DFT results

compound, symmetry, method, result
ScCuZnAl intermetallic, F4̄3m, DFT-LDA, formation energy -0.4 eV/atom
Rb₂GaTe₃O₁₂, R3̄m, r2SCAN meta-GGA, states at the Fermi level 0.33 per eV per atom
FeInIrO₆ (iron indium iridium oxide), P3̄1c, r²SCAN+U, field gradient Vzz (Fe) 1.01 ×10²¹ V/m²; field gradient's asymmetry (Fe) 0.23; field gradient Vzz (In) 5.94 ×10²¹ V/m²; field gradient's asymmetry (In) 0.43; quadrupole coupling size (In) 111 MHz; highest NQR line (In) 18.2 MHz
C₁₀H₉NO, P2₁, HSE06 hybrid DFT, calculated least direct gap 4.27 eV; calculated band gap with spin-orbit coupling 4.27 eV
manganese bismuth telluride, C2/m, r²SCAN+rVV10 shifted to the HSE06 gap, refractive index at long wavelengths 4.24; electronic permittivity 17.9; refractive index at 589 nm 5.62; birefringence at long wavelengths 0.321; birefringence at 589 nm 1.339; onset of direct absorption at 1 per μm 1.46 eV
CsTl₂OCl, P4/mbm, GAM, density of states within about 0.4 eV of the Fermi level 0.134 states/eV per atom
BaCa2Ga2Al2, R-3m, r2SCAN meta-GGA, "electrons per atom (filled shells, Ba 5p) 6.0; band centre from the Fermi level (filled shells, Ba 5p) -13.98 eV; electrons per atom (filled shells, Ga 4s) 1.2; band centre from the Fermi level (filled shells, Ga 4s) -6.80 eV; electrons per atom (filled shells, Ga 4p) 3.0; band centre from the Fermi level (filled shells, Ga 4p) -2.30 eV"
PdIrSbO₆, P3̄1c, r2SCAN meta-GGA, quadrupole coupling size (O) 7.00 MHz; highest NQR line (O) 2.10 MHz